Computed values

formula, symmetry, theory, result
Ni13CoIr2, No. 123, MACE-MPA-0 (machine-learned potential), unit cell volume (16 atoms) 184.5 Å³
SrCa3S4, No. 221, PET-MAD-S 1.6 (machine-learned potential), cell volume 195.2 Å³; number of formula units Z 1
half-Heusler HfPtSn, -, DFT-r2SCAN, unit cell volume (Z = 4) 254.6 Å³
Li2GeO3 (lithium metagermanate), No. 36, DFT-PBEsol, volume of the unit cell 254.3 Å³; number of formula units Z 4; volume per atom 10.59 Å³